Simulation summary

monoclinic tin aluminum gallium nitride Sn6AlGa2N3 in C2/m / GAM / average DOS within approximately ±0.4 eV of the Fermi level 0.329 states/eV per atom
Ag2GeSbS4 in Pmn21, N substituting for S (site 2 of 3), 1 in 16 / DFT-PBEsol (remark: doubtful: the cells may differ in a second way, such as a distortion that only some of them made, so their differences needn't come from the stated change) / average DOS within approximately ±0.4 eV of the Fermi level 0.152 states/eV per atom
orthorhombic BaCoRhAsP in C222, (2+2) SL / DFT-r2SCAN / average DOS within approximately ±0.4 eV of the Fermi level 0.738 states/eV per atom
cubic ZrO / DFT-PBEsol / average DOS within approximately ±0.4 eV of the Fermi level 0.464 states/eV per atom / highest Γ-point phonon frequency of the simulation cell 411.1 cm⁻¹
HfTiNi2Ge4 in P4mm, Ta substituting for Hf, 1 in 4 / GAM / average DOS within approximately ±0.4 eV of the Fermi level 0.673 states/eV per atom
Sb3TeS in P2/m, 1 + 1 superlattice / SCAN+rVV10 / average DOS within approximately ±0.4 eV of the Fermi level 0.414 states/eV per atom
rhombohedral Nb2Fe3Co intermetallic in R-3m, point defect Ru_{Fe}, on 1 of 12 sublattice sites / DFT-PBEsol / average DOS within approximately ±0.4 eV of the Fermi level 1.297 states/eV per atom / spin polarization ratio near the Fermi energy 1.93 % / total spin moment ms of the cell 9.59 μ_B / largest on-site spin moment 1.080 μ_B
tetragonal LaPd4Ag2 intermetallic in I4/mmm / OFR2 / average DOS within approximately ±0.4 eV of the Fermi level 0.405 states/eV per atom
Sr5Si2Bi in I4/mcm, neutral Bi vacancy, 32-atom cell / DFT (LDA) / average DOS within approximately ±0.4 eV of the Fermi level 0.430 states/eV per atom
hexagonal yttrium iron antimonide Y6FeSb2 in P-62m, point defect Sn_{Sb}, Sn doping level: 16.7% / DFT-PBEsol / average DOS within approximately ±0.4 eV of the Fermi level 1.060 states/eV per atom / spin polarization ratio near the Fermi energy 4.75 % / total spin moment ms of the cell 0.710 μ_B / largest on-site spin moment 1.256 μ_B
orthorhombic gold tantalum niobium antimonide AuTaNbSb3 in I212121 / DFT (LDA) / average DOS within approximately ±0.4 eV of the Fermi level 0.534 states/eV per atom
Pu4YCo3 in I4/mcm / PBEsol+SOC / average DOS within approximately ±0.4 eV of the Fermi level 2.660 states/eV per atom / largest on-site spin moment 4.480 μ_B / largest orbital moment magnitude on any atom 1.957 μ_B
Sr2PdNi3Sn4 in P-4m2, neutral Sn vacancy (site 2 of 3), 30-atom cell / DFT-HSE06 / average DOS within approximately ±0.4 eV of the Fermi level 0.514 states/eV per atom
hexagonal yttrium platinum aluminum silicide Y3PtAl3Si2 in P-62m, point defect V_{Y}^×, 27-atom supercell / HISS / average DOS within approximately ±0.4 eV of the Fermi level 0.251 states/eV per atom
orthorhombic In7Pb5 intermetallic in Pmm2 / DFT-HSE06 / average DOS within approximately ±0.4 eV of the Fermi level 0.408 states/eV per atom
tetragonal MgTaPt2 intermetallic in P4/mmm / OFR2 / average DOS within approximately ±0.4 eV of the Fermi level 0.416 states/eV per atom
Ba5SnGe2 in Fmmm, Rb substituting for Ba (14-fold site), 1 in 20 / DFT-HSE06 / average DOS within approximately ±0.4 eV of the Fermi level 0.410 states/eV per atom
theta-TaN in P-6m2, Pd substituting for Ta, 25% Pd / rev-vdW-DF2 / average DOS within approximately ±0.4 eV of the Fermi level 0.331 states/eV per atom
tetragonal PtRhIn4 intermetallic in P4/mmm, (1+1) SL / DFT-PBEsol / average DOS within approximately ±0.4 eV of the Fermi level 0.449 states/eV per atom
monoclinic ordered Zr0.5Ti0.5Te2 in P2/m, point defect Ca_{Ti}, on 1 of 4 sublattice sites / DFT-HSE06 / average DOS within approximately ±0.4 eV of the Fermi level 0.231 states/eV per atom
Cu2VS4 in P-42m / MS0 / average DOS within approximately ±0.4 eV of the Fermi level 0.630 states/eV per atom
rhombohedral FeIr2Zn intermetallic in R-3m, up-up-down-down spin configuration / DFT-r2SCAN (remark: doubtful) / average DOS within approximately ±0.4 eV of the Fermi level 0.610 states/eV per atom / energy referenced to the calculation started from parallel spins 84.48 meV per Fe atom
Sr2Cu3ZnSn4 in C222, In substituting for Sn (site 1 of 3), 1 in 12 / DFT-PBEsol / average DOS within approximately ±0.4 eV of the Fermi level 0.354 states/eV per atom
monoclinic Sn4ZrSTe9 in Cm / DFT (LDA) / average DOS within approximately ±0.4 eV of the Fermi level 0.513 states/eV per atom